{"compound": "Cmcm Al2TiO5(010) on P-4m2 InGaP2(100) [zincblende (110)]", "method": "r²SCAN+rVV10", "W_sep [J/m2]": 0.373, "shortest interfacial contact distance [Å]": 2.25, "dipole-induced potential shift at the interface [eV]": -0.0266}
{"compound": "I4/mmm In(101) on P-3m1 TiSe2(0001)", "method": "r²SCAN+rVV10", "W_sep [J/m2]": 0.692, "shortest interfacial contact distance [Å]": 2.86, "junction contact potential [eV]": -1.62}
{"compound": "Pm-3m LaAlO3(110) on Fm-3m Xe(110)", "method": "r²SCAN+rVV10", "W_sep [J/m2]": 0.16, "shortest interfacial contact distance [Å]": 3.45, "dipole-induced potential shift at the interface [eV]": 0.40}
{"compound": "P4/nmm PbBrF(001) on I-42d AgInTe2(001)", "method": "r²SCAN+rVV10", "W_sep [J/m2]": 0.112, "shortest interfacial contact distance [Å]": 3.67, "dipole-induced potential shift at the interface [eV]": -0.0472}
{"compound": "P63/mmc Ru(10-10) on Pm-3m BaSnO3(100)", "method": "r²SCAN+rVV10", "remark": "this method failed a lab check: work of separation", "W_sep [J/m2]": 2.44}
{"compound": "Fm-3m Pt(100) on P4/nmm BiOCl(001)", "method": "r²SCAN+rVV10", "remark": "this method failed a lab check: work of separation", "W_sep [J/m2]": 0.716}
{"compound": "P42/mnm Bi2MgO6(110) on F-43m GaAs(110)", "method": "r²SCAN+rVV10", "W_sep [J/m2]": 1.96, "shortest interfacial contact distance [Å]": 1.78, "dipole-induced potential shift at the interface [eV]": 2.20}
{"compound": "P63/mmc SrCuAs(11-20) on I4/mmm Sr4As2O(101)", "method": "r²SCAN+rVV10", "W_sep [J/m2]": 0.893, "shortest interfacial contact distance [Å]": 2.35, "dipole-induced potential shift at the interface [eV]": 0.927}
{"compound": "Al(001)/rutile-type MgF2(110) interface", "method": "r²SCAN+rVV10", "remark": "this method failed a lab check: a work of adhesion's change between two substrates", "W_sep [J/m2]": 0.52, "metal–substrate work of adhesion W_a (not exceeding 2σ_metal) [J/m2]": 0.52, "contact angle (CA) [deg]": 124}
{"compound": "Fm-3m Pt(111) on P63/mcm Ti5Si3(0001)", "method": "r²SCAN+rVV10", "W_sep [J/m2]": 5.68, "shortest interfacial contact distance [Å]": 2.42, "junction contact potential [eV]": 2.57}
{"compound": "P21/c La2SiO5(100) on Ia-3 Lu2O3(100)", "method": "r²SCAN+rVV10", "W_sep [J/m2]": 2.22, "shortest interfacial contact distance [Å]": 2.23, "dipole-induced potential shift at the interface [eV]": -2.00}
{"compound": "I4/mmm Th2N2Te(103) on Fm-3m NaBr(110)", "method": "r²SCAN+rVV10", "W_sep [J/m2]": 0.574, "shortest interfacial contact distance [Å]": 2.42, "dipole-induced potential shift at the interface [eV]": 0.616}